r2SCAN+rVV10 gives CsRb2K2P4 (space group C2/m) a magnetic moment of 0.00 μB/formula unit. r2SCAN meta-GGA predicts that Sc6WN8 (space group R3m) has a net moment of 0.00 μB/formula unit. r2SCAN meta-GGA predicts that monoclinic ReVO₆ (space group C2) has a magnetic moment per formula unit of 0.00 μB. r2SCAN+rVV10 predicts that La4Pt2Bi (space group Cmcm) has a net moment of 0.00 μB/formula unit.